TiWN$_2$ (P4/mmm, no. 123); PBEsol+DMFT at 600 K with a fixed double counting; magnetic ions' share of the states at the poorer edge of the gap by DMFT, taken as 0 if there is no gap or a wide band sets it 0.00 %
Ba$_2$Ti$_3$Sb$_4$ (Ibam, no. 72), j: 0.0, double counting: fixed, bands: r2scan, kelvin: 600; r2SCAN+DMFT at 600 K with J = 0 eV and a fixed double counting; magnetic ions' share of the states at the poorer edge of the gap by DMFT, taken as 0 if there is no gap or a wide band sets it 0.00 %
MgNi$_2$P$_4$ (Fddd, no. 70), u: 9.2, double counting: fixed, bands: r2scan, kelvin: 600; r2SCAN+DMFT at 600 K with U = 9.2 eV and a fixed double counting; magnetic ions' share of the states at the poorer edge of the gap by DMFT, taken as 0 if there is no gap or a wide band sets it 0.00 %
VNi$_2$Sn$_2$ (P2$_1$/c, no. 14), j: 0.32, double counting: fixed, bands: pbesol, kelvin: 600; PBEsol+DMFT at 600 K with J = 0.32 eV and a fixed double counting; magnetic ions' share of the states at the poorer edge of the gap by DMFT, taken as 0 if there is no gap or a wide band sets it 0.00 %